Calculations on La3Pt4Zn4 (Immm, No. 71) with r²SCAN (remark: without LO-TO splitting) yield a highest zone-center phonon of 191 cm-1.
Calculations on silver dithionate (P21/c, No. 14) with r2SCAN shifted to the HSE06 gap yield a refractive index at long wavelengths of 1.73, an electronic permittivity of 2.99, a refractive index at 589 nm of 1.75, a birefringence at long wavelengths of 0.005, a birefringence at 589 nm of 0.009 and a Abbe number of 45.
With r²SCAN, we obtain for ZrRhAs (F-43m, No. 216) an electronic permittivity of 15.4, an ionic permittivity of 5.98, a refractive index of 3.92, a birefringence of 0.000, a reflectance below the gap of 0.353 and an electronic polarisability of 11.1 Å³ per formula unit.
Calculations on the (100) surface of Hg2ZnTe3 (I-4m2) (4.5 Å film) with PET-MAD-S 1.6 (machine-learned potential) yield a surface energy of 0.2 J/m2.